compound & symmetry & method & elastic constant (C44) [GPa] & elastic constant (C55) [GPa] & elastic constant (C66) [GPa] & elastic constant (C15) [GPa] & elastic constant (C25) [GPa] & elastic constant (C35) [GPa] \\
\hline
Fe2Ni & C2/m, no. 12 & r2SCAN & 117 & 91.8 & 118 & -30.3 & 3.9 & 33.4 \\